* AgSbF4 (P4/mmm): LDA unit cell volume (Z = 1) 82.22 Å³
* SnBrI (Pnma, #62): LDA unit cell volume 377.5 Å³, number of formula units Z 4
* Cu4SBr3 (Pmn21, #31): r2SCAN unit cell volume (Z = 2) 342.9 Å³
* Ta2MoCo9 (R-3m, #166): PBEsol conventional cell volume (hexagonal axes, Z = 3) 409.0 Å³
* Ti2IrCu (P4/mmm, #123): PBEsol unit cell volume (4 atoms) 56.97 Å³, volume per atom 14.24 Å³
* Fr2Ga2Sb2O (C2/m): HSE06 conventional cell volume (Z = 2) 450.7 Å³
* ReMoS3Se (P3m1, #156): LDA unit cell volume (Z = 1) 103.8 Å³
* Th2MoC2 (I4/mmm): r2SCAN volume of the unit cell 190.6 Å³, number of atoms in the cell 10
* WVO4 (Cmmm, #65): PBE cell volume V 130.3 Å³, number of formula units Z 2
* Ag (R-3m): r2SCAN conventional cell volume (hexagonal axes) 155.9 Å³, number of atoms in the cell 9, volume per atom 17.32 Å³
* Ti2Ta3Ir3 (P63/mcm, #193): r2SCAN unit cell volume (Z = 2) 262.4 Å³
* ordered Ga0.5In0.5As0.5Sb0.5 (R3m, #160): rev-vdW-DF2 unit cell volume (hexagonal axes) 362.2 Å³, number of atoms in the cell 12